[r2SCAN] CaRhPdSn2 (P4/nmm): resistivity times mean free path along worst axis = 34.3 ×10⁻¹⁶ Ω m²
[r2SCAN] Pt (platinum) (R-3m, #166): resistivity times mean free path along worst axis = 6.46 ×10⁻¹⁶ Ω m²
[r2SCAN] FeMn3AsP3 (Pm, #6): resistivity times mean free path along worst axis = 63.0 ×10⁻¹⁶ Ω m²
[r2SCAN] AgPd5Sc3 (P6_3/mcm, #193): resistivity times mean free path along worst axis = 13.5 ×10⁻¹⁶ Ω m²
[r2SCAN] CuRh2Mg4 (R-3m, #166): resistivity times mean free path along worst axis = 17.6 ×10⁻¹⁶ Ω m²
[r2SCAN] NiLa2Si2 (C2/m, #12): resistivity times mean free path along worst axis = 73.8 ×10⁻¹⁶ Ω m²
[r2SCAN] La4AlSi3 (Pmm2): resistivity times mean free path along worst axis = 61.9 ×10⁻¹⁶ Ω m², spin polarisation of current = -2 %
[r2SCAN] Y2Si (P-62m, #189): resistivity times mean free path along worst axis = 91.3 ×10⁻¹⁶ Ω m², spin polarisation of current = 66 %
[r2SCAN] SnZnMg2Sr (I4mm, #107): resistivity times mean free path along worst axis = 21.0 ×10⁻¹⁶ Ω m²
[r2SCAN] ScTi2 (Cmcm): resistivity times mean free path along worst axis = 81.4 ×10⁻¹⁶ Ω m²
[r2SCAN] RhFeAs (P2_1/m, #11): resistivity times mean free path along worst axis = 54.5 ×10⁻¹⁶ Ω m²
[r2SCAN] Pd7ScBa2P3 (I-4m2, #119): resistivity times mean free path along worst axis = 105 ×10⁻¹⁶ Ω m²
[r2SCAN] AlPd14Mg (P4/mmm, #123): resistivity times mean free path along worst axis = 11.2 ×10⁻¹⁶ Ω m²
[r2SCAN] Ga3CuNd (I4mm, #107): resistivity times mean free path along worst axis = 21.7 ×10⁻¹⁶ Ω m²
[r2SCAN] Cu3Ca2Si (R-3m, #166): resistivity times mean free path along worst axis = 16.3 ×10⁻¹⁶ Ω m²
[r2SCAN] TiNbB4 (Immm): resistivity times mean free path along worst axis = 9.54 ×10⁻¹⁶ Ω m²